Within r2SCAN, MgTiIrGa (F-43m) is found to have a highest phonon frequency of 378 cm-1, a highest longitudinal phonon frequency at gamma of 342 cm-1, a mean phonon frequency of 206 cm-1, a Debye temperature of the mean phonon frequency of 395 K, a widest phonon gap of 18 cm-1 and a zero point energy of 38.3 meV/atom.

monoclinic hafnium zirconium titanium sulfide HfZrTiS₆ (Cm) (+2.4% [010] uniaxial strain, lateral dimensions fixed) was studied in r2SCAN+D3(BJ), where its lowest optical phonon at the zone centre (negative if imaginary) equals -32.11 cm⁻¹.